We ran r2SCAN meta-GGA on GaAlSn in P2_1/m and found that its imaginary dielectric function ε_2 (interband only) at 0.5 eV is 145, its imaginary dielectric function ε_2 (interband only) at 0.75 eV is 89, its imaginary dielectric function ε_2 (interband only) at 1 eV is 77, its imaginary dielectric function ε_2 (interband only) at 1.25 eV is 59, its imaginary dielectric function ε_2 (interband only) at 1.5 eV is 39 and its imaginary dielectric function ε_2 (interband only) at 2 eV is 24.

We ran r²SCAN+rVV10 on K8TiAs4 in Fd-3m and found that its gravimetric heat capacity at constant volume (298 K) is 0.475 J/(g K).

We ran HSE06 hybrid DFT on Ca2B8O15 in P-1 and found that its computed E_gap is 3.37 eV.

When Mg2Ti3O8 in C2/m is calculated with r2SCAN meta-GGA, the average partial charge on magnesium by Bader partitioning is 1.78 e, the average partial charge on titanium by Bader partitioning is 2.31 e and the average partial charge on oxygen by Bader partitioning is -1.31 e.

When BeAg2SiTe4 in I-42m is calculated with PET-OMAD-S (machine-learned potential), the softest optical mode frequency at q = 0 (negative if unstable) is 46.87 cm-1.

When MgPt4 in I4/m is calculated with r2SCAN meta-GGA, the DOS at the Fermi level is 0.94 per eV per atom.

We ran WC on Sb_{Pb} (site 1 of 3) in Pb6S2Se3Te in P-3m1 (1 of 24 replaced) and found that its computed gap between the highest occupied and lowest unoccupied levels is 0.000 eV.

When Te_{Se}^{×} in Cd3Se2Te in I-4m2 (supercell size: 30 atoms, reference: pure elements) is calculated with HSE06 hybrid DFT, the ΔE_f is 0.36 eV.

We ran Boltzmann equation in r²SCAN on CuMg2InSe4 in Cm and found that its ratio of coherence conductivity κ_c to total lattice thermal conductivity κ_L at 300 K (BTE with the r2SCAN functional) is 2.63 %, its κ_L anisotropy (max/min) at 300 K from the r²SCAN phonon BTE is 1.38, its smallest eigenvalue of the κ_L tensor at 300 K (r2SCAN-BTE) is 3.20 W/m·K, its ⟨Γ/ω⟩ (phonon BTE, r2SCAN, 300 K) is 2.47 % and its average κ_L (r2SCAN, 300 K) is 3.8 W/m·K.

We ran DFT (PBEsol) on Sc4BC in Imma (1 + 1 superlattice) and found that its enthalpy of formation is -0.25 eV/atom.

We ran r²SCAN+SOC on NbS2Br2 in P-1 and found that its intrinsic conductivity per unit relaxation time (σ/τ) at T = 900 K is 0.00031 ×10¹⁸ per Ω m s.

We ran r²SCAN+U+rVV10 on TlV2Cl8 in C2/m and found that its band center ε_3p − E_F of occupied Cl states is -3.16 eV.

We ran HSE06+SOC on hole-type charge carriers in β-Ag2MoO4 and found that its S at carrier concentration 1e+18 cm⁻³ and T = 900 K is 847 μV/K, its S at carrier concentration 1e+19 cm⁻³ and T = 900 K is 648 μV/K, its S at carrier concentration 1e+20 cm⁻³ and T = 900 K is 451 μV/K and its S at carrier concentration 1e+21 cm⁻³ and T = 900 K is 259 μV/K.

When V2O3 in Pbcn is calculated with r²SCAN+U (remark: the magnetic order is undecided), the largest local moment is 1.55 μ_B, the saturation magnetization is 0.95 T and the energetic preference for ferromagnetism over the lowest-lying alternative ordering is -0.1 meV per magnetic atom. In experiments on V2O3 (phase not stated), the ordered moment is 1.2 μB (for V, antiferromagnetic phase).

We ran DFT (PBEsol) on Ca4MgTe5 in Immm (+1% biaxial strain in the (001) plane) and found that its E(ε) − E(0) is 1.533 meV/atom and its average in-plane stress (tensile positive) is 0.805 GPa.

When the (100) surface of AgPdZr2F11 in C2/m (ending in F over F and 2 F) is calculated with r2SCAN meta-GGA, the unoccupied surface-state position below the conduction band edge is 0.92 eV and the mean of the two principal surface stresses (tension positive) is 0.5 N/m.

When Ga3AlPAs3 in Pmm2 (+0.75% uniaxial strain along [010]) is calculated with DD-r²SCANH, the computed smallest direct gap is 1.867 eV.

When Tl4OF2 in I-42m is calculated with r²SCAN+rVV10, the m_h (∥ ab) is 0.72 m₀ and the m*_h,∥c is 43 m₀.

We ran r2SCAN meta-GGA on Bi_{Ge} in Nb4AlGeC2 in P-6m2 (doped with 11.1% bismuth) and found that its density of electronic states g(E) within roughly 0.4 eV on either side of the Fermi level is 0.406 states/eV per atom.

When orthorhombic GeS in Pnma is calculated with AFQMC on cohesion (against r²SCAN+rVV10), the cohesive energy correction ΔE_coh from AFQMC is -0.07 eV/atom.

When Rb6HCl2F3 in C2/m is calculated with r²SCAN+rVV10, the b-axis hole effective mass is 2.9 m₀.

We ran r2SCAN meta-GGA on RbTlBe2F8 in C2/m and found that its computed smallest direct gap including spin–orbit coupling (SOC) is 3.90 eV.

We ran r²SCAN+rVV10 on Rb3Bi2ScSe6 in C2/m and found that its energy spacing of the two uppermost valence bands is 0.34 eV.

When FeCoSi2 in P4/mmm is calculated with MACE-MPA-0 (machine-learned potential), the softest optical mode frequency at q = 0 (negative if unstable) is 222.8 cm-1.